Simulation summary

MACE-MPA-0 (machine-learned potential) gives In2AlP3 (space group I-4m2) a cell volume V (Z = 2) of 293.9 Å³.